Computed values

PET-OMAD-S (machine-learned potential) gives WVC2 (space group P-6m2) a volume of the unit cell of 44.91 Å³ and a number of atoms in the cell of 4.

PET-OMat-S (machine-learned potential) gives Bi3 Mg2 P1 Sr4 (space group Cm) a volume of the unit cell of 686.5 Å³ and a number of atoms in the cell of 20.

PET-MAD-S 1.6 (machine-learned potential) predicts that Ga4 Hg2 In1 (space group C2/m) has a volume of the unit cell of 298.6 Å³ and a number of formula units Z of 2.

LDA gives BN (boron nitride) (space group Fmm2) a volume of the unit cell of 68.18 Å³, a number of atoms in the cell of 8 and a volume per atom of 8.523 Å³.

revPBE+D3(BJ) predicts that Mg2 S1 Se1 (space group P-4m2) (remark: doubtful: the cell isn't fully relaxed) has a volume of the unit cell of 96.19 Å³ and a number of atoms in the cell of 4.

rVV10 predicts that Ti3S2O4 (space group C2/m) has a volume of the unit cell (18 atoms) of 279.7 Å³.

PET-OMat-S (machine-learned potential) gives Mo6SnS8 (space group R-3) a volume of the unit cell (hexagonal axes, Z = 3) of 848.2 Å³.

r2SCAN gives ScSb2 (space group I4/mcm) a volume of the unit cell of 300.4 Å³ and a number of atoms in the cell of 12.

HSE06+D3 predicts that tetragonal phosphorus pentachloride has a volume of the unit cell of 619.9 Å³ and a number of formula units Z of 4.

LDA predicts that ZrMo2O8 (zirconium molybdate) (space group P-3m1) has a volume of the unit cell of 166.2 Å³, a number of atoms in the cell of 11 and a volume per atom of 15.11 Å³.

PBE0 predicts that F5 Hg1 Lu1 (space group P6_3/m) has a volume of the unit cell (Z = 6) of 831.2 Å³.

HSE06 predicts that Ir1 K1 Te2 (space group P-3m1) has a volume of the unit cell (4 atoms) of 112.4 Å³ and a volume per atom of 28.10 Å³.

r2SCAN+rVV10 gives Li8 Po3 Te1 (space group Pm-3m) a volume of the unit cell (12 atoms) of 288.8 Å³.

PBEsol predicts that Cd3In2GeO8 (space group Cm) has a volume of the unit cell of 377.4 Å³ and a number of formula units Z of 2.

r2SCAN+rVV10 predicts that Au1 Sr1 Tb1 Te3 (space group Cmcm) has a volume of the unit cell of 723.4 Å³, a number of atoms in the cell of 24 and a volume per atom of 30.14 Å³.

PBEsol gives Bi1 Nb6 Sb1 (space group Pm-3) a volume of the unit cell (Z = 1) of 146.4 Å³ and a volume per atom of 18.30 Å³.